Computed values

[r²SCAN] Ca3Ag3Sb2As (P-62m): density of electronic states at ε_F = 0.004 per eV per atom
[GGA-PBEsol] Nb4Ni3Rh5 (Pm, #6), same cell size and shape as Nb4Co5Ni3: density of states within about 0.4 eV of the Fermi energy = 0.949 states/eV per atom